Calculated properties

| Formula | Space group | Method | Result | expt. |
|---|---|---|---|---|
| tetragonal Pd₂Si | No. 139 | PET-OMAD-S (machine-learned potential) | lowest optical phonon at the zone centre (negative if imaginary) 101.8 cm⁻¹; mean linear thermal expansion coefficient at 300 K 12.84 10⁻⁶/K; mean Grüneisen parameter at 300 K 2.385; heat capacity at constant pressure at 300 K 71.64 J/(mol K); entropy at 298.15 K 100.35 J/(mol K) | Pd2Si (P-62m): linear thermal expansion coefficient = 15.5 10⁻⁶/K |
| orthorhombic PdAg₃YO₄ | No. 62 | PET-MAD, harmonic, at constant volume, on a structure that the potential relaxed and DFT didn't | harmonic heat capacity at 298 K by a learned potential 189.0 J/(mol K) | - |